Simulation summary

Compound	Space group	System	Method	Remark	Result
Ga₂Pt₄Y	P4₂/mnm	-	r²SCAN	-	real part of the dielectric function at 633 nm -0.97; dielectric loss factor ε″ at 633 nm wavelength 26
Pu₂O₉As₂	C222₁	-	r2SCAN+U	-	magnetic moment 0.62 μB per atom
InZnSbF₆	P3	-	r2SCAN+rVV10	-	absolute value of eQV_zz/h at the indium nucleus 125 MHz; position of the highest-frequency peak in the indium NQR spectrum 20.9 MHz; electric field gradient Vzz at Sb -25.2 ×10²¹ V/m²; asymmetry parameter η of the Sb EFG tensor 0.00; absolute value of eQV_zz/h at the antimony nucleus 331 MHz; position of the highest-frequency peak in the antimony NQR spectrum 99.2 MHz
MnBaBr₆	C2/c	-	r2SCAN+U+rVV10	-	conduction-band density-of-states effective mass 0.94 m_e; effective density of states in the conduction band at 300 K 2.3e+19 per cm³; separation between the lowest conduction band and the next one of the same spin 0.08 eV; separation between the spin-up and spin-down conduction band minima 2.46 eV; hole effective mass mp* 2.3 m_e; hole DOS mass mdh 3.1 m_e
LuPd2Ag2	Cmmm	-	PBEsol	-	formation enthalpy -0.59 eV/atom
Al₃TaTi₂	Cmmm	-	r²SCAN	-	B0 136 GPa
CaFe(NO)(CN)₅·4H₂O	P1̄	-	r2SCAN+rVV10	-	B/G ratio 2.07; longitudinal elastic wave velocity (vl) 4.26 km/s; transverse wave speed cT 2.31 km/s; mean sound velocity vm 2.58 km/s; Debye temperature θD 340 K; minimal lattice thermal conductivity (k_min) 0.97 W/m-K
ZnInAlS4	I-4	-	r²SCAN	-	mean Bader effective charge QB of Zn 0.96 e; mean Bader effective charge QB of In 1.36 e; mean Bader effective charge QB of Al 2.34 e; mean Bader effective charge QB of S -1.16 e
C₆H₅NO₃	P2₁/m	pressure: 2 GPa	HSE06+D3	-	length of lattice vector a 6.618 Å; unit-cell edge length b 5.713 Å; c lattice constant 7.646 Å; crystallographic density Dx 1.736 g/cm³; mean nearest-neighbour (NN) spacing 1.143 Å; distance from carbon to the closest atom in its first coordination shell 1.077 Å
vistepite (SnMn₄H₂Si₄B₂O₁₈)	-	-	r2SCAN+U and HSE06	-	position of the strongest infrared absorption band 936 1/cm; band strength A of the most intense IR absorption 3139 km/mol; infrared intensity sum 24607 km/mol; highest polar LO phonon frequency 3515 1/cm
TiTa3Ru4	Pmmm	-	r²SCAN	-	position of the reflectivity dip 700 nm; dip reflectivity R_dip 46 %
Ti₃ZrN₂S₂	P3m1	-	PBEsol	-	wavenumber of the lowest-lying optical phonon at the Brillouin zone centre (negative if imaginary) 130.6 1/cm; phonon-induced electrical resistivity parallel to the basal plane at 300 K 16.35 micro-ohm cm; e-ph resistivity at 300 K (I ∥ c) 32.51 micro-ohm cm; dimensionless electron–phonon coupling λel-ph 0.406; electron mean free path λ (300 K) 6.278 nm
La4Rh3Zn	Pmm2	-	r²SCAN	-	volume 24.6 Å3/atom
C₇H₅FO₂	P2₁/c	-	r2SCAN+rVV10 shifted to the HSE06 gap	-	long-wavelength limit of the optical refractive index n∞ 1.74; ε∞ 3.04; optical constant n at 589 nm 1.79; birefringence Δn at long wavelengths 0.311; birefringence (λ = 589 nm) 0.349; Abbe value 20
InSe/PtTeS heterobilayer	-	-	HSE06 with r2SCAN's spin-orbit shift	-	computed band gap Eg of PtTeS 1.230 eV; computed band gap Eg of InSe 2.388 eV
GaPtScSi	Amm2	-	r²SCAN	-	interband imaginary permittivity ε″ at 0.5 eV 34; interband imaginary permittivity ε″ at 0.75 eV 24; interband imaginary permittivity ε″ at 1 eV 24; interband imaginary permittivity ε″ at 1.25 eV 25; interband imaginary permittivity ε″ at 1.5 eV 26; interband imaginary permittivity ε″ at 2 eV 25
Sc2TlSe	R3m	-	r²SCAN	-	crystallographic density Dx 6.796 g/cm³; mean nearest-neighbour (NN) spacing 2.776 Å; length of lattice vector a 3.679 Å; c lattice constant 23.34 Å; ⟨d⟩ from the Tl site to its 6 NNs 3.107 Å
Sn₂Mg₂KRb₃	Pm	-	r²SCAN	-	hole mass 6° off [101̄] 0.75 m_e; effective mass of holes in the b direction 1.5 m_e; hole mass 7° off [101] 4.1 m_e
CrV₄	I4/m	-	OFR2	-	electronic density of states near the Fermi level (within about 0.2 eV) 1.395 states/eV per atom
La₂SiBr₂	P3̄m1	-	rev-vdW-DF2	-	computed minimum direct band gap 0.303 eV
film of cubic ScAl₃(100) on tetragonal LaOBr(001)	-	-	r2SCAN+rVV10	this method failed a lab check: work of separation	ideal work of separation 0.69 J m⁻²
Cm₅Nb₂O₁₂	C2/m	-	r²SCAN	-	Cm 6d PDOS per atom integrated over occupied states 1.1; centre of the filled Cm 6d band with respect to the valence band maximum -4.57 eV; Cm 5f PDOS per atom integrated over occupied states 7.1; centre of the filled Cm 5f band with respect to the valence band maximum -2.25 eV; n(Nb 4d) per atom summed over filled states 2.7; centroid of the occupied Nb 4d PDOS (E_VBM = 0) -5.49 eV
FePd	P4/nmm	-	r²SCAN	-	bare plasma frequency ωpl 6.12 eV; root mean square (RMS) electron velocity on the Fermi surface 5.77 ×10⁵ m/s; resistivity–mean free path product (ρλ) 10.5 ×10⁻¹⁶ Ω m²; lowest plasma frequency ωp 5.33 eV; maximum plasma frequency 6.48 eV; ρ0λ along the best axis 9.14 ×10⁻¹⁶ Ω m²
Mo₄WNb	Cmm2	-	PBEsol	-	wavenumber of the lowest-lying optical phonon at the Brillouin zone centre (negative if imaginary) 68.65 1/cm
amorphous Ti₁₂.₁Zr₁₀.₈Ta₈.₉O₆₈.₂	-	-	r2SCAN+rVV10	a learned potential made the glass	electronic dielectric constant 4.82; static dielectric constant ε0 23.5
Zr₇Ca₂O₁₆	R3̄	(0001) surface plane, outermost layer 3 O, subsurface 3 Zr	r²SCAN	-	occupied surface-state level above the bulk VBM 0.20 eV; direction-averaged surface stress (tensile positive) 5.3 N/m
H₆SeSBr₂	R3m	under biaxial strain of +1% in the (0001) plane	rev-vdW-DF2	-	average electron effective mass 0.52 m_e
AlCoMg₃₀O₃₂	P4/mmm	-	Boltzmann equation in r2SCAN+U	-	mean relative phonon linewidth at 300 K (r2SCAN+U) 0.8 %
Ga₂PtZr₂	C2/m	-	r²SCAN	-	shortest Pt–Ga distance 2.49 Å; shortest Zr–Ga distance 2.82 Å
V₂TiSrO₈	P3̄m1	+3.6% equibiaxial strain in (112̄0), other strain components zero	HSE06	-	mean nearest-neighbour (NN) spacing 1.802 Å; distance from vanadium to the closest atom in its first coordination shell 1.625 Å; largest V–ligand distance in the first coordination shell 1.749 Å
CrSCl	Pmmn	under biaxial strain of -1% in the (001) plane	rev-vdW-DF2	-	largest Cl–ligand distance in the first coordination shell 2.355 Å; lattice strain perpendicular to the (001) planes 1.221 %
PaVP₂O₈	P3̄m1	-	r2SCAN+U	-	volume 12.7 Å3/atom